DFT results

monoclinic Na<sub>2</sub>Mn<sub>2</sub>TaSe<sub>6</sub> in C2/m by DFT (r2SCAN) -> field gradient Vzz (Na) -0.33 ×10²¹ V/m², field gradient's asymmetry (Na) 0.38, quadrupole coupling size (Na) 0.840 MHz, highest NQR line (Na) 0.430 MHz, field gradient Vzz (Mn) 1.32 ×10²¹ V/m², field gradient's asymmetry (Mn) 0.45
hexagonal Co<sub>3</sub>Ir in P6<sub>3</sub>/mmc by OFR2 -> largest atomic moment 1.56 μB, magnetisation 1.27 T, size of the spin polarisation at Fermi level 0.00 %, lead of parallel spins over the best other order 17 meV per magnetic atom
cubic UNi<sub>5</sub> in F-43m, +1% isotropic strain within the (001) plane by DFT (r2SCAN) -> energy relative to the unstrained cell 2.079 meV/atom, mean in-plane stress, positive in tension 2.661 GPa
monoclinic Cs<sub>3</sub>FeO<sub>3</sub> in P2<sub>1</sub>/c by r²SCAN+U -> elastic constant (C46) 4.3 GPa
cubic ScAuSn (110) covered by hexagonal Pd<sub>2</sub>Ge (10-11) by r²SCAN+rVV10 with HSE06 band edges (remark: this method failed a lab check: a barrier's change between two metals on one substrate) -> electron barrier 0.31 eV, hole barrier -0.16 eV
orthorhombic Au<sub>6</sub>Sn<sub>2</sub>Bi<sub>3</sub>Sb in Amm2 by DFT (r2SCAN) -> density of states within about 0.4 eV of the Fermi level 0.432 states/eV per atom, highest zone-centre vibration of the computed cell 132.5 cm⁻¹, energy of mixing from Au3SnSb2 and Au3SnBi2 in the I4/mmm structure 2.384 meV/atom
Ag2BeSnS4 in I-4, Al on Be's site by DD-RSH-CAM (remark: further charges may be stable) -> transition level above valence band (+1/0) 2.49 eV, transition level below conduction band (+1/0) 0.03 eV
Rb2RuNOF5 in I4mm by optB86b-vdW -> volume 16.2 Å³/atom
monoclinic MnFe<sub>2</sub>Cl<sub>8</sub> in C2/m by hybrid DFT (HSE06) -> computed least direct gap 2.90 eV
Zr3Ti3Sn2Si in P-62m by DFT (r2SCAN) -> lattice constant a 7.280 Å, lattice constant c 3.887 Å
tetragonal ordered CaMg<sub>0.8</sub>Zn<sub>0.2</sub> in P4/mmm by DFT (r2SCAN) -> mean Bader basin volume (Ca) 17.8 Å³, mean Bader basin volume (Mg) 42.6 Å³, mean Bader basin volume (Zn) 38.9 Å³
Sr5Ge2Te2 in Cmce by r²SCAN+rVV10 -> electron density of states mass 1.8 m_e, effective density of conduction states at 300 K 6.1e+19 per cm³, distance to the next conduction band 0.00 eV, hole mass 0.86 m_e, hole density of states mass 3.7 m_e, effective density of valence states at 300 K 1.8e+20 per cm³